{"compound": "Ga3PSb2", "space_group": "P3m1, trigonal", "method": "GGA-PBE", "cell volume V (Z = 1) [Å³]": 162.6}
{"compound": "Fe6Pd8CoNi", "space_group": "Cmmm", "method": "GGA-PBEsol", "cell volume V [Å³]": 418.6, "number of formula units Z": 2, "volume per atom [Å³]": 13.08}
{"compound": "TiN", "method": "rSCAN", "cell volume V [Å³]": 75.77, "number of formula units Z": 4}
{"compound": "MgGa2C2", "space_group": "P-6m2", "method": "GGA-PBEsol", "cell volume V [Å³]": 67.19, "number of atoms in the cell": 5, "volume per atom [Å³]": 13.44}
{"compound": "RuTi2", "space_group": "I4/mmm", "method": "GGA-PBEsol", "cell volume V [Å³]": 88.47, "number of formula units Z": 2}
{"compound": "LaTi3SnBi3", "space_group": "Fmmm, orthorhombic", "method": "r²SCAN", "cell volume V (64 atoms) [Å³]": 1560, "volume per atom [Å³]": 24.38}
{"compound": "Th3Ni3Sb4", "space_group": "I-43d, cubic", "method": "r²SCAN", "cell volume V (Z = 4) [Å³]": 890.0, "volume per atom [Å³]": 22.25}
{"compound": "ilmenite AgBiO3", "method": "GGA-PBE", "cell volume V (hexagonal axes) [Å³]": 459.6, "number of atoms in the cell": 30}
{"compound": "V6Fe7", "space_group": "R-3m", "method": "SevenNet-0 (machine-learned potential)", "cell volume V (hexagonal axes) [Å³]": 461.2, "number of atoms in the cell": 39}
{"compound": "TiMo2Nb3C3", "space_group": "R3, rhombohedral", "method": "HSE", "cell volume V (hexagonal axes, Z = 3) [Å³]": 353.7}
{"compound": "C9Si", "space_group": "R3m, rhombohedral", "method": "HSE", "cell volume V (hexagonal axes) [Å³]": 194.2, "number of formula units Z": 3}
{"compound": "KRh2P2", "space_group": "I4/mmm, tetragonal", "method": "GGA-PBE", "cell volume V (Z = 2) [Å³]": 204.6, "volume per atom [Å³]": 20.46}
{"compound": "LiAg2Cl3", "space_group": "Cmcm, orthorhombic", "method": "MACE-MPA-0+D3(BJ) (machine-learned potential)", "cell volume V [Å³]": 473.0, "number of atoms in the cell": 24, "volume per atom [Å³]": 19.71}
{"compound": "CdZn3Se4", "space_group": "Amm2, orthorhombic", "method": "r²SCAN", "cell volume V [Å³]": 406.9, "number of formula units Z": 2, "volume per atom [Å³]": 25.43}
{"compound": "Na2Fe2B2O7", "space_group": "P-31c, trigonal", "method": "PBE+U", "cell volume V [Å³]": 342.2, "number of atoms in the cell": 26}
{"compound": "Nb2S", "space_group": "P4/nmm, tetragonal", "method": "rev-vdW-DF2", "cell volume V [Å³]": 102.2, "number of atoms in the cell": 6}